Computed values

## hexagonal BaNiO3(10-10) with a cubic ScAl3(111) overlayer
r²SCAN+rVV10 results
remark: this method failed a lab check: work of separation
work of separation: 3.47 J/m2

## SiC(110) (F-43m) with a hexagonal Zr5Al3C(10-11) overlayer
r²SCAN+rVV10 results
remark: this method failed a lab check: work of separation
work of separation: 3.42 J/m2

## cubic GaAs(111)B with a rhombohedral NaLuS2(0001) overlayer, lattice match 3
r²SCAN+rVV10 results
work of separation: 0.807 J/m2
closest atomic contact across the interface: 2.29 Å
dipole-induced potential shift at the interface: -2.69 eV

## orthorhombic CaSc2O4(001) with a tetragonal TaTe4(100) overlayer
r²SCAN+rVV10 results
remark: this method failed a lab check: work of separation
work of separation: 0.57 J/m2